Simulation summary

PET-MAD-S 1.6 (machine-learned potential) gives BaSnO<sub>3</sub> (barium stannate) (C2/m, No. 12) a conventional cell volume (Z = 4) of 333.6 Å³ and a volume per atom of 16.68 Å³.